Formula & Space group & Theory & Result \\
\hline
rhombohedral NbTeSe & R3m, No. 160 & r²SCAN & unit cell volume (hexagonal axes) 234.2 Å³; number of formula units Z 3 \\
Ti4Cu2Al3Pt & Amm2 & GGA-PBEsol & conventional cell volume 291.3 Å³; number of formula units Z 2 \\
hexagonal InS (indium monosulfide) & P6$_3$/mmc, No. 194 & PBE+D3(BJ) & unit-cell volume 211.1 Å³; number of formula units Z 4 \\
trigonal Y$_3$Sc$_2$InP$_6$ & P3m1, No. 156 & r²SCAN & unit cell volume 254.5 Å³; number of formula units Z 1 \\